crystal, space group, case, method, remark, result
In₃La₂Mg, "Fmmm, no. 69", -, r²SCAN, -, interband ε2 (3 eV) 12; interband ε2 (5 eV) 6.7
AlMnOs, "P4/nmm, no. 129", +1% uniaxial strain along [100], r²SCAN, -, volume 12.6 Å³/atom
V2WGe6, C222, -, r²SCAN, -, net magnetic moment 0.00 μB/atom
As₃Ge₂Si, "C2/m, no. 12", at 600 K, r²SCAN+rVV10, -, frequency below which heat is carried in 100 nm grains (50%) 64 cm-1; frequency below which heat is carried in 100 nm grains (90%) 121 cm-1
MgPtY, "P6̄2m, no. 189", (101̄0) slab, r²SCAN, -, work function 3.13 eV
HHoOS, "P2₁/m, no. 11", -, r²SCAN, 4f levels left out, energy above hull 3 meV/atom; density 5.85 g/cm³
FeS₂Ti₆, "P6̄2m, no. 189", -, r²SCAN, -, volume 14.4 Å³/atom
a-Al₀.₄₁Si₀.₄₁Ta₀.₁₈O₀.₉₈₂N₀.₆₀₂, -, -, r²SCAN, a learned potential made the glass, calculated gap with tail states 2.904 eV
Ge₂Si₁₃Sn, "P4̄2m, no. 111", -, r²SCAN, -, elastic Debye temperature 539.3 K
Pt₅S₆Tl₂, "P2₁/c, no. 14", -, HSE, -, calculated least direct gap 1.92 eV; calculated band gap with spin-orbit coupling 1.50 eV; calculated least direct gap with spin-orbit coupling 1.65 eV
Se₂SnZn, "Pmmn, no. 59", "neutral Zn vacancy defect, 32-atom cell", HSE, -, calculated widest gap near the Fermi level 1.455 eV; calculated gap between filled and empty levels 0.000 eV
BaRuAuP, P4/nmm, -, r²SCAN, -, mean interband ε2 from 800 to 2500 nm 23